Nb<sub>2</sub>KrF<sub>12</sub> (P-1) | r²SCAN+rVV10 | magnetic moment per formula unit 0.00 μB
WNi7 (Fm-3m) | HSE06 (remark: doubtful; another spin order may be lower) | total magnetic moment 2.19 μB/formula unit
CeGa2 (P6/mmm) | PBEsol | total spin moment per formula unit 0.52 μB
MgNiO<sub>2</sub> (P4/mmm) | HSE06 | total spin moment per formula unit 0.00 μB